Compound  Symmetry  Case  Functional  Remark  Result
Hf2ZrNbN4  No. 47  -  SevenNet-l3i5 (machine-learned potential)  -  lowest Γ-point phonon frequency excluding acoustic modes (imaginary reported as negative) 85.60 cm^-1
C20H14N4  P-1  at 6 GPa  HSE06+D3  -  calculated Eg^dir 2.580 eV
Na2MnNp2S6  No. 12  -  r²SCAN  -  main component Vzz of the EFG tensor at Na -0.26 ×10²¹ V/m²; electric field gradient asymmetry η at the sodium nucleus 0.29; Na quadrupolar coupling constant CQ (absolute value) 0.659 MHz; highest nuclear quadrupole resonance frequency of sodium 0.334 MHz; main component Vzz of the EFG tensor at Mn -3.23 ×10²¹ V/m²; electric field gradient asymmetry η at the manganese nucleus 0.42
La2RhSi3  No. 191  -  r²SCAN  -  maximum phonon energy 52 meV
MgSb2  No. 71  -  r2SCAN+rVV10  -  N(EF) with SOC 0.37 per eV per atom
CrAg4  No. 2  -  PBEsol  -  magnetization M 0.00 μB per atom
Cs2MgTe2  No. 72  -  r2SCAN+rVV10  -  electron effective mass me* along the c direction 0.25 m_e; effective mass of electrons along the crystallographic a axis 0.26 m_e; electron effective mass along b 0.28 m_e
a-Si0.92B0.08O1.96  -  -  r2SCAN+rVV10  a learned potential made the glass; the cells have voids  optical dielectric constant 2.08; static dielectric constant κ 3.61